Simulation summary

Mn2In2O7 (space group Fd-3m, no. 227) (temperature: 300, grain: 50) was studied in Boltzmann equation in PET-OMat, on a structure that the potential relaxed and DFT didn't, where its direction-averaged κL for 50 nm grains at 300 K from the phonon BTE with an MLIP equals 2.48 W m-1 K-1.